spinel Co3O4 (100) covered by tetragonal BaTe3 (001) / r²SCAN+rVV10 with HSE06 band edges / valence offset (film less substrate): 0.67 eV / conduction offset (film less substrate): -1.15 eV
Fm-3m PbTe(110) on P63mc BeO(11-20) / r²SCAN+rVV10 with HSE06 band edges / valence offset (film less substrate): 3.79 eV